First-principles data

formula & space group & functional & result \\
\hline
tetragonal Cs$_2$TaOI$_4$Br & #107 & SevenNet-l3i5 (machine-learned potential) & formation energy from the elements -1.42 eV atom⁻¹ \\
WNi8Pt3 & Pm & r²SCAN & net spin moment 0.48 μ_B/atom \\